RPBE gives the (01-12) surface of Tb2SeS in R3m a DFT (RPBE) adsorption energy for N* of -0.82 eV.
RPBE predicts that the (1 0 1) surface of TiCoSi (titanium cobalt silicide) in Pnma has a DFT (RPBE) adsorption energy for N* of -1.38 eV.
RPBE predicts that the (1 0 1) surface of CaY2ThC5 (calcium yttrium thorium carbide) in P2/m has a DFT (RPBE) adsorption energy for N* of -1.14 eV.